Calculated properties

Formula	Symmetry	System	Method	Result
SrCaO2	I41/amd	-	HSE06	calculated least direct gap 5.02 eV; calculated band gap with spin-orbit coupling 5.00 eV
Na2GeTeO6	P-31c	T/K = 300	r²SCAN	lattice thermal conductivity (a) 10 W/(m K); lattice thermal conductivity (b) 10 W/(m K); lattice thermal conductivity (c) 3.2 W/(m K)